{"formula": "Cr7Ga3", "sg": "C2/m", "xc": "r2SCAN meta-GGA", "remark": "doubtful; another spin order may be lower", "magnetic moment [μB per formula unit]": 2.95}
{"formula": "WCoIr", "sg": "Imma", "xc": "r2SCAN meta-GGA", "remark": "another spin order may be lower", "total spin moment per formula unit [μB]": 1.62}
{"formula": "HfSe2S", "sg": "P2_1/m", "xc": "optB86b-vdW", "total magnetic moment [μB/formula unit]": 0.00}
{"formula": "Nb2O4(CO3)", "sg": "P-1", "xc": "r2SCAN meta-GGA", "total spin moment [μB/formula unit]": 0.00}
{"formula": "La2IrGe2", "sg": "C2/m", "xc": "r2SCAN meta-GGA", "magnetic moment [μB per formula unit]": 0.00}
{"formula": "Y3CoNi8", "sg": "R-3m", "xc": "r2SCAN meta-GGA", "total spin moment per formula unit [μB]": 2.71}
{"formula": "MgPd9TlPb", "sg": "I4mm", "xc": "r2SCAN meta-GGA", "total magnetic moment per formula unit [μB]": 0.00}
{"formula": "NbMnSi", "sg": "P-62m", "xc": "SCAN", "remark": "other calculations of this phase find no net moment", "total magnetic moment per formula unit [μB]": 2.32}
{"formula": "Sc5Ag3", "sg": "P4/mmm", "xc": "r2SCAN meta-GGA", "remark": "the magnetic order is undecided", "magnetic moment [μB per formula unit]": 0.00}
{"formula": "ThPt2Si", "sg": "Pnma", "xc": "r2SCAN meta-GGA", "net magnetic moment [μB/formula unit]": 0.00}
{"formula": "LiCe3SiS7", "sg": "P6_3", "xc": "r2SCAN meta-GGA", "total spin moment [μB per formula unit]": 3.0}
{"formula": "KUAsS", "sg": "P4/nmm", "xc": "r2SCAN meta-GGA", "total magnetic moment [μB per formula unit]": 2.0}